First-principles data

V2Ga5 on top of GaSb(001) | DFT (r2SCAN) | interface energy: 1.13 J/m2
Na on top of InGaP2(001) | DFT (r2SCAN) | interface energy: -0.47 J/m2
TaIr on BP(110) | DFT (r2SCAN) | interface energy: 1.76 J/m2
Lu3Si5 on top of Si(110), with segregated Ge | DFT (r2SCAN) | interface energy: 0.72 J/m2
ZrGe2 on top of CdSe(10-10) | DFT (r2SCAN) | interface energy: -0.246 J/m2
NbTe2 on O-terminated diamond(001) | DFT (r2SCAN) | interface energy: -1.17 J/m2
W on top of 4H-SiC(0001) | DFT (r2SCAN) | interface energy: 2.53 J/m2
Nb3Pt on top of Si(001) | DFT (r2SCAN) | interface energy: 0.25 J/m2
AuZn on top of Ge(110) | DFT (r2SCAN) | interface energy: 0.70 J/m2
VNi2Ga on top of AlN(000-1) | DFT (r2SCAN) | interface energy: 2.16 J/m2
SrSi on Si(001), with segregated W | DFT (r2SCAN) | interface energy: 0.86 J/m2
Sc on top of GaN(0001) | DFT (r2SCAN) | interface energy: -6.72 J/m2
Cr3Ge on top of AlSb(110) | DFT (r2SCAN) | interface energy: 1.66 J/m2
CaSi on Si(110), with segregated B | DFT (r2SCAN) | interface energy: 0.61 J/m2
AuCu on top of GaAs(001) | DFT (r2SCAN) | interface energy: 0.75 J/m2
IrGa on top of AlSb(001) | DFT (r2SCAN) | interface energy: 0.23 J/m2